Simulation summary

r²SCAN+U predicts that cubic Rb2ZnCoF6 (Fm-3m) has a mean Bader atomic volume of rubidium of 21.5 Å³, a mean Bader atomic volume of zinc of 8.5 Å³, a mean Bader atomic volume of cobalt of 9.2 Å³ and a mean Bader atomic volume of fluorine of 13.1 Å³.